r2SCAN run on Nb2CuSrO6F (I-4m2, tetragonal) finished: energy above hull = 60 meV/atom, cohesive energy = 6.11 eV/atom, density = 5.16 g/cm³
r2SCAN run on Cs2TiPo3O12 (R-3m) finished: energy above hull = 62 meV/atom, cohesive energy = 3.96 eV/atom, density = 6.34 g/cm³, formation energy with spin-orbit coupling = -1.249 eV/atom
r²SCAN+U run on AgMnAs2O7 (C2) finished: energy above hull = 24 meV/atom, density = 5.09 g/cm³
r²SCAN+U run on FeSiO3 (C2/c) finished: energy above hull = 3 meV/atom, density = 3.93 g/cm³; vs measured: FeSiO3 (ferrosilite, orthorhombic, Pbca): density = 3.96 g/cm³
r2SCAN run on PaOS (P4/nmm) finished: energy above hull = 0.0 meV/atom, cohesive energy = 7.02 eV/atom, density = 9.35 g/cm³, formation energy with spin-orbit coupling = -2.974 eV/atom; vs measured: density = 9.44 g/cm³ (X-ray)
r2SCAN run on GdBe2B5O11 (Pna2_1, orthorhombic) finished: energy above hull = 0.0 meV/atom, cohesive energy = 6.76 eV/atom, density = 3.59 g/cm³
r²SCAN+rVV10 run on C11H8O3 (C2/c, monoclinic) finished: energy above hull = 318 meV/atom, cohesive energy = 5.24 eV/atom, density = 1.48 g/cm³
r²SCAN+rVV10 run on NdTlSiS4 (P2_1/m, monoclinic) (remark: 4f levels left out) finished: energy above hull = 0.0 meV/atom, density = 4.84 g/cm³, formation energy with spin-orbit coupling = -1.349 eV/atom
r2SCAN run on CaAgSe2O6 (C2/c, monoclinic) finished: energy above hull = 64 meV/atom, cohesive energy = 3.98 eV/atom, density = 4.39 g/cm³
r²SCAN+rVV10 run on C13H14CuN2O6 (P-1, triclinic) finished: energy above hull = 247 meV/atom, cohesive energy = 4.88 eV/atom, density = 1.77 g/cm³
r²SCAN+rVV10 run on C15H17AgN2O2S (P-1, triclinic) finished: energy above hull = 203 meV/atom, cohesive energy = 4.77 eV/atom, density = 1.81 g/cm³
r²SCAN+U+rVV10 run on Fe2BaKBr8 (P1, triclinic) finished: energy above hull = 75 meV/atom, density = 3.88 g/cm³
r²SCAN+rVV10 run on matlockite-type BaBrF (P4/nmm, tetragonal) finished: energy above hull = 0.0 meV/atom, cohesive energy = 5.01 eV/atom, density = 5.25 g/cm³; vs measured: density = 4.96 g/cm³ (tetragonal)
r²SCAN+rVV10 run on C27H27NO4 (P1, triclinic) finished: energy above hull = 172 meV/atom, cohesive energy = 5.03 eV/atom, density = 1.40 g/cm³
r²SCAN+U run on Al2CeLaO6 (P4/mmm, tetragonal) finished: energy above hull = 7 meV/atom, density = 6.61 g/cm³
r²SCAN+rVV10 run on CsPuGeS4 (P-1) finished: energy above hull = 0.0 meV/atom, cohesive energy = 4.38 eV/atom, density = 4.93 g/cm³, formation energy with spin-orbit coupling = -1.384 eV/atom
r²SCAN+rVV10 run on Y2TmCs3Te6 (C2/m, monoclinic) (remark: 4f levels left out) finished: energy above hull = 2 meV/atom, density = 5.43 g/cm³, formation energy with spin-orbit coupling = -1.646 eV/atom
r2SCAN run on FeNaAs (P4/nmm, tetragonal) finished: energy above hull = 0.0 meV/atom, cohesive energy = 3.28 eV/atom, density = 4.51 g/cm³
r2SCAN run on K2CO3 (P63/mmc) finished: energy above hull = 15 meV/atom, cohesive energy = 4.87 eV/atom, density = 2.35 g/cm³; vs measured: K2CO3 (monoclinic, P21/c): density = 2.428 g/cm³ (292 K)
r2SCAN run on Pm2Be2GeO7 (P-421m) (remark: 4f levels left out) finished: energy above hull = 0.0 meV/atom, density = 5.91 g/cm³
r2SCAN run on KLiUS3 (Cmcm) finished: energy above hull = 0.0 meV/atom, cohesive energy = 4.53 eV/atom, density = 4.25 g/cm³, formation energy with spin-orbit coupling = -1.739 eV/atom
r²SCAN+rVV10 run on ordered Ba2NI0.5Cl0.5 (R-3m, rhombohedral) finished: energy above hull = 2 meV/atom, cohesive energy = 4.14 eV/atom, density = 5.25 g/cm³, formation energy with spin-orbit coupling = -1.483 eV/atom
r²SCAN+U run on TiCrF6 (C2/m, monoclinic) finished: energy above hull = 3 meV/atom, density = 3.37 g/cm³
r²SCAN+rVV10 run on C19H18N2O (Cc, monoclinic) finished: energy above hull = 162 meV/atom, cohesive energy = 5.10 eV/atom, density = 1.36 g/cm³
r²SCAN+rVV10 run on C6H14N8NiO2 (P2_1/c, monoclinic) finished: energy above hull = 271 meV/atom, cohesive energy = 4.25 eV/atom, density = 1.82 g/cm³
r²SCAN+rVV10 run on C13H10CrO5S (P-1, triclinic) finished: energy above hull = 351 meV/atom, cohesive energy = 5.09 eV/atom, density = 1.67 g/cm³
r²SCAN+U run on orthorhombic NiPr2O4 (Cmce, orthorhombic) (remark: 4f levels left out) finished: energy above hull = 11 meV/atom, density = 7.19 g/cm³, net moment without 4f moments = 0.00 μB per formula unit
r²SCAN+rVV10 run on CuGdBaSe2S (Cmcm, orthorhombic) finished: energy above hull = 0.0 meV/atom, cohesive energy = 5.09 eV/atom, density = 6.16 g/cm³
r²SCAN+U run on Ba6Y2Fe4O15 (P2/c) finished: energy above hull = 0.0 meV/atom, density = 5.47 g/cm³
r²SCAN+rVV10 run on C8H12Cl2CuN6 (P2_1/c, monoclinic) finished: energy above hull = 230 meV/atom, cohesive energy = 4.46 eV/atom, density = 1.77 g/cm³
r²SCAN+rVV10 run on PbC10N2H8Br2 (C2/m, monoclinic) finished: energy above hull = 192 meV/atom, cohesive energy = 4.97 eV/atom, density = 2.83 g/cm³, formation energy with spin-orbit coupling = -0.108 eV/atom
r2SCAN run on PdHgBaF6 (C2, monoclinic) finished: energy above hull = 29 meV/atom, cohesive energy = 3.71 eV/atom, density = 6.07 g/cm³, formation energy with spin-orbit coupling = -2.388 eV/atom